Simulation summary

## As4Se3 [Pnma]
r2SCAN meta-GGA results
total magnetic moment per formula unit: 0.00 μB

## CaAg2GeS4 [I-42m]
r2SCAN meta-GGA results
total magnetic moment per formula unit: 0.00 μB

## Pd4Sn [Cmmm]
r2SCAN meta-GGA results
total magnetic moment per formula unit: 0.00 μB

## Ti5HgPbB8 [P3m1]
r2SCAN meta-GGA results
total magnetic moment per formula unit: 0.00 μB

## Ta4Ru5 [I4/mmm]
r2SCAN meta-GGA results
remark: the magnetic order is undecided
total magnetic moment per formula unit: 1.31 μB

## Mn3AgAl4 [Pmmm]
DFT (PBEsol) results
remark: another spin order may be lower
total magnetic moment per formula unit: 5.02 μB

## MnTcBr6 [P-31m]
r²SCAN+U+rVV10 results
remark: the magnetic order is undecided
total magnetic moment per formula unit: 0.00 μB

## Mg3Zn11O14 [R3]
r²SCAN+rVV10 results
total magnetic moment per formula unit: 0.00 μB

## CaCuO2 [Pnma]
r²SCAN+U results
total magnetic moment per formula unit: 0.00 μB

## KTaB2O6 [Pna21]
r²SCAN+rVV10 results
total magnetic moment per formula unit: 0.00 μB

## ScMgSn [I4/mmm]
r2SCAN meta-GGA results
total magnetic moment per formula unit: 0.00 μB

## Sc2GaSi [P21/m]
r2SCAN meta-GGA results
total magnetic moment per formula unit: 0.00 μB

## Mn7O8 [Fm-3m]
r²SCAN+U results
remark: the magnetic order is undecided
total magnetic moment per formula unit: 3.0 μB

## Ca2RuO4 [Cmce]
revPBE results
total magnetic moment per formula unit: 1.33 μB

## BaAl2S4 [I-4]
HSE06 hybrid DFT results
total magnetic moment per formula unit: 0.00 μB

## half-Heusler ErNiSb [F-43m]
DFT (PBE) results
remark: 4f moments left out
total magnetic moment per formula unit: 0.00 μB

## ThB6 [Pm-3m]
r2SCAN meta-GGA results
total magnetic moment per formula unit: 0.00 μB

## NiPtS2Br2 [P-3m1]
r²SCAN+rVV10 results
total magnetic moment per formula unit: 0.00 μB

## CrRuFeGa [F-43m]
WC results
remark: another spin order may be lower
total magnetic moment per formula unit: 1.06 μB

## PuFeSi2 [P21/m]
r2SCAN meta-GGA results
total magnetic moment per formula unit: 0.00 μB

## BiFeO4 [P2/c]
r²SCAN+U results
total magnetic moment per formula unit: 0.00 μB

## CoGa2Se3 [P3m1]
r²SCAN+rVV10 results
total magnetic moment per formula unit: 0.00 μB

## HgMn5Se2Te4 [P3m1]
HSE06 hybrid DFT results
remark: another spin order may be lower
total magnetic moment per formula unit: 25.00 μB

## Ag2Mn9O19 [C2/m]
r2SCAN meta-GGA results
remark: another spin order may be lower
total magnetic moment per formula unit: 27.93 μB

## CaRuO3 [R-3c]
r2SCAN meta-GGA results
remark: doubtful
total magnetic moment per formula unit: 2.0 μB

## PbLa2Te4 [I-42d]
r²SCAN+rVV10 results
total magnetic moment per formula unit: 0.00 μB

## W3VS7Se [P3m1]
r2SCAN meta-GGA results
remark: another spin order may be lower
total magnetic moment per formula unit: 0.94 μB

## SrOsSiO5 [C2/c]
r2SCAN meta-GGA results
total magnetic moment per formula unit: 0.00 μB

## Co2FeSbO6 [R3]
r²SCAN+U results
total magnetic moment per formula unit: 5.0 μB

## Li2NiOsH6 [Fm-3m]
r2SCAN meta-GGA results
total magnetic moment per formula unit: 0.00 μB

## KNaMgSnSe4 [C2/c]
r²SCAN+rVV10 results
total magnetic moment per formula unit: 0.00 μB

## Hg3SeS2 [P42/mnm]
r²SCAN+rVV10 results
total magnetic moment per formula unit: 0.00 μB